F3Pu (P6_3/mmc) / hybrid DFT (HSE06) / calculated smallest direct gap 3.74 eV
CdGaNO (Pca2_1), hole carriers / HSE06+SOC / thermopower S with 1e+18 carriers/cm³ at 300 K 594 μV K⁻¹ / thermopower S with 1e+19 carriers/cm³ at 300 K 397 μV K⁻¹ / thermopower S with 1e+20 carriers/cm³ at 300 K 214 μV K⁻¹ / thermopower S with 1e+21 carriers/cm³ at 300 K 69 μV K⁻¹
HfN3RbTi (Cmcm) / hybrid DFT (HSE06) / calculated smallest direct gap 2.01 eV / calculated SOC-corrected band gap 2.01 eV / calculated lowest direct energy gap with spin–orbit effects 2.01 eV
Ga3Ti2Zn3 (Pmmm) / DFT (r2SCAN) / volume per atom 14.7 Å³ per atom
AlBa2SbSe5 (Cmc2_1), Se vacancy (V_Se), Wyck. 4a, frac. coords. 0 0.29 0.01, most defect-favoring growth limit / r2SCAN+rVV10 with HSE06 band edges (remark: further charges may be stable) / defect formation energy at mid-gap 1.71 eV
Th3WN6 (Cmc21) / DFT (r2SCAN) / number of 6d electrons per thorium atom in filled states 1.7 / barycentre of the filled part of the Th 6d band referenced to the valence band edge E_v -2.60 eV / number of 5f electrons per thorium atom in filled states 0.6 / barycentre of the filled part of the Th 5f band referenced to the valence band edge E_v -1.37 eV / number of 5d electrons per tungsten atom in filled states 3.5 / barycentre of the filled part of the W 5d band referenced to the valence band edge E_v -3.71 eV
Cs2CdGe (Cmcm) / DFT (r2SCAN) / energy above the ground-state hull 0.0 meV/atom / E_coh 1.78 eV per atom / volumetric mass density 4.50 g/cm3
Ge3Ni5 (P6_3/mcm), neutral Ni vacancy (V_Ni) (5-fold site), 32-atom supercell, Ni-rich conditions / AM05 (remark: doubtful: it includes the strain energy of another functional's geometry) / defect formation enthalpy ΔH_f 0.54 eV
AuZr2 (I4/mmm) / DFT (r2SCAN) / hyperbolic window width 0.00 eV / mean imaginary dielectric constant ε₂ due to interband transitions at wavelengths of 800 to 2500 nm 38
Au2SSe3Tl2 (Amm2), [010] axis strained by +2.4%, remaining dimensions unchanged / DFT (PBEsol) (remark: without LO-TO splitting) / highest Γ-point phonon frequency 304 cm-1
Sb2Sn4Zr3 (C2) / DFT (r2SCAN) / bulk resistivity times mean free path, ρ_0λ 24.8 10⁻¹⁶ Ω m² / ρλ along the best axis 22.9 10⁻¹⁶ Ω m² / resistivity scaling figure of merit ρ_0 × λ (worst axis) 27.4 10⁻¹⁶ Ω m² / spin polarization of the current (negative for minority spin) 0.00 %
LiInSi2O6 (C2/c) / r2SCAN+rVV10 / shear modulus 63 GPa / Young's modulus 159 GPa